formula & symmetry & functional & result \\
\hline
Pt$_7$Sb & Fm$\bar{3}$m & vdW-DF2 & unit cell volume (32 atoms) 587.8 Å³ \\
Rb$_3$FeO$_4$ & I4/mmm & DFT-HSE06 & unit cell volume (Z = 2) 324.3 Å³; volume per atom 20.27 Å³ \\
HfTi$_3$O$_8$ & Immm & PET-OMat-S (machine-learned potential) & unit cell volume 268.7 Å³; number of formula units Z 2 \\
ZrAs$_2$O$_5$ & C2/c & r²SCAN+rVV10 & unit cell volume 427.8 Å³; number of formula units Z 4; volume per atom 13.37 Å³ \\
Ag$_4$SnSb & P4/mmm & r²SCAN+SOC & unit cell volume (Z = 1) 122.1 Å³; volume per atom 20.36 Å³ \\
silver gallium selenide (AgGaSe$_2$) & P$\bar{4}$m2 & PET-MAD-S 1.6 (machine-learned potential) & unit cell volume 99.24 Å³; number of atoms in the cell 4; volume per atom 24.81 Å³ \\
V$_2$Pt & Fmmm & r²SCAN+SOC & unit cell volume 167.2 Å³; number of atoms in the cell 12 \\
CuAgAl2STe3 & P1 & MACE-MPA-0 (machine-learned potential) & unit cell volume (8 atoms) 218.4 Å³ \\